First-principles data

Ca2AuO2Cl (R-3m), -1% biaxial strain in the (0001) plane / DFT-PBEsol / effective mass of electrons: 0.53 m₀
SrLi2SiSSe3 (Cm) / DFT-r2SCAN / effective mass of electrons: 0.41 m₀
Cs₃PbCd₂F₉ (P3̄m1) / DFT-r2SCAN / effective mass of electrons: 0.58 m₀
C₉H₁₄O₄S (P1̄) / r²SCAN+rVV10 / effective mass of electrons: 12.00 m₀
CsCuF₆ (R3̄m) / DFT-r2SCAN / effective mass of electrons: 4.40 m₀
CsTi₂Cl₇ (P2/c) / r²SCAN+U+rVV10 / effective mass of electrons: 11.00 m₀
Cs₂YBiS₄ (P2/m) / mBJ / effective mass of electrons: 0.48 m₀
potassium selenide (Pnma) / r²SCAN+rVV10 / effective mass of electrons: 0.30 m₀